Simulation summary

Task: estimate the PET-OMat-S (machine-learned potential) result for intermetallic Sc2Ni3Zn(10-10) surface (P63/mmc) (12.9-Å-thick slab).
Answer: surface energy per unit area 1.6 J/m^2

Task: estimate the r2SCAN+rVV10 result for ScHfO3F(100) surface (P21/c).
Answer: surface energy per unit area 1.0 J/m^2

Q: What does AM05 give for intermetallic Mg4Pd2Ag3(10-10) surface (P-3m1) (15.6-Å-thick slab) (remark: doubtful: it includes the strain energy of another functional's geometry)?
A: The surface energy per unit area is 1.4 J/m^2.

Q: What does DFT (r2SCAN) give for the (001) surface of AgAl (Pmmn) (4.7 Å film)?
A: The surface energy per unit area is 1.3 J/m^2.

Q: What does DFT (r2SCAN) give for the (021) facet of lanthanum iridium germanide (La2Ir3Ge5) (Ibam)?
A: The surface energy per unit area is 1.3 J/m^2.

Task: estimate the DFT (r2SCAN) result for the (30-32) surface of HfPdAs (P-62m).
Answer: surface energy per unit area 1.2 J/m^2

Q: What does DFT-PBEsol give for the (11-20) facet of francium potassium chloride (FrKCl2) (R-3m) (9.3-Å-thick slab)?
A: The surface energy per unit area is 0.2 J/m^2.

Q: What does DFT (r2SCAN) give for the (10-11) surface of Ni3In2S2 (R-3m) (ending in half a plane of NiIn over S)?
A: The surface energy per unit area is 1.0 J/m^2.